First-principles data

| Formula | Symmetry | Method | Result |
|---|---|---|---|
| Sc-Hf-In compound Sc3Hf2In3 | Immm | r²SCAN | unit cell volume 358.2 Å³; number of formula units Z 2 |
| C6H15SSb | P31c | r2SCAN+rVV10 | unit cell volume 447.6 Å³; number of formula units Z 2 |
| tetragonal scheelite BiVO4 | I41/a | r2SCAN+rVV10 | unit cell volume (24 atoms) 301.7 Å³; volume per atom 12.57 Å³ |
| barium nickelate | P63mc | PBEsol+U | unit cell volume (10 atoms) 129.6 Å³ |
| KRb2Cu3AsP | R3m | DFT-LDA | unit cell volume (hexagonal axes) 569.9 Å³; number of atoms in the cell 24 |
| PS3F | Pc | HSE06+D3 | unit cell volume 240.0 Å³; number of atoms in the cell 10 |
| orthorhombic cadmium diphosphide | - | r²SCAN | unit cell volume 280.8 Å³; number of formula units Z 4 |
| ordered W0.75Mo0.25SSe | Pm | r2SCAN+D3(BJ) | unit cell volume 230.7 Å³; number of atoms in the cell 12 |
| Nb2Au3 | Fmmm | GGA-PBEsol | unit cell volume 339.9 Å³; number of atoms in the cell 20 |
| PbSiBi2 | R3m | GGA-PBEsol | unit cell volume (hexagonal axes, Z = 3) 405.7 Å³; volume per atom 33.80 Å³ |
| N-melilite (Y2Si3O3N4) | - | r2SCAN+rVV10 | unit cell volume (24 atoms) 280.6 Å³; volume per atom 11.69 Å³ |
| GeBiSb3Te7 | P3m1 | r2SCAN+rVV10 | unit cell volume (12 atoms) 386.6 Å³ |